Simulation summary

[r2SCAN+rVV10] Sn₁₅.₆Al₉.₉In₆.₈Zn₅.₇O₆₂ glass (remark: a learned potential made the glass): mean Born charge (Al) = 2.89 e, mean Born charge (In) = 3.24 e, mean Born charge (O) = -2.03 e, mean Born charge (Sn) = 4.00 e, mean Born charge (Zn) = 2.16 e